First-principles data

Formula, Functional, Valence band offset (CaSnO3 relative to K0.5Ag0.5TaO3) [eV], Calculated energy gap of CaSnO3 [eV], Calculated energy gap of K0.5Ag0.5TaO3 [eV]
"CaSnO3/K0.5Ag0.5TaO3 interface, coherently strained to (001)-oriented CaSnO3", a dielectric-dependent hybrid+SOC, -0.877, 4.986, 3.593